## TaFeNiIr (#47)
r2SCAN + spin-orbit coupling results
orbital moments (spins along b, Ta): -0.022 μB
orbital moments (spins along b, Fe): 0.077 μB
orbital moments (spins along b, Ni): -0.014 μB
orbital moments (spins along c, Ta): -0.028 μB
orbital moments (spins along c, Fe): 0.081 μB

## LaCoNi₄ (#65)
r2SCAN + spin-orbit coupling results
orbital moments (spins along a, La): -0.005 μB
orbital moments (spins along a, Co): 0.072 μB
orbital moments (spins along c, La): -0.005 μB
orbital moments (spins along c, Co): 0.093 μB

## Fe₂Pt₈Zn (#12)
r2SCAN + spin-orbit coupling results
orbital moments (spins along b, Fe): 0.045 μB
orbital moments (spins along [0.03 0 1], Fe): 0.055 μB

## FeNi₂Ir₃ (#12)
r2SCAN + spin-orbit coupling results
orbital moments (spins along b, Fe): 0.073 μB

## Fe₃Co (#166)
r2SCAN + spin-orbit coupling results
orbital moments (spins along c, Co): 0.065 μB
orbital moments (spins along a, Co): 0.070 μB

## Ta5CrFe4 (P4/mmm)
r2SCAN + spin-orbit coupling results
orbital moments (spins along a, Cr): -0.029 μB

## hedenbergite (CaFeSi₂O₆)
r2SCAN + spin-orbit coupling results
orbital moments (spins along [1 0 −0.11], Fe): 0.060 μB
orbital moments (spins along b, Fe): 0.055 μB

## BaSrVF6 (P-31c)
r2SCAN + spin-orbit coupling results
orbital moments (spins along c, V): -0.026 μB
orbital moments (spins along [1 −1 0], V): -0.026 μB

## Y₂V₂Co₁₅ (#166)
r2SCAN + spin-orbit coupling results
orbital moments (spins along a, V): -0.017 μB

## AlCrSbO₆ (#102)
r2SCAN + spin-orbit coupling results
orbital moments (spins along c, Cr): -0.027 μB

## MoCr₂PtN (#123)
r2SCAN + spin-orbit coupling results
orbital moments (spins along c, Cr): -0.007 μB

## V₃Mo₂Cr₂ (#12)
r2SCAN + spin-orbit coupling results
orbital moments (spins along [−0.04 0 1], Mo): -0.002 μB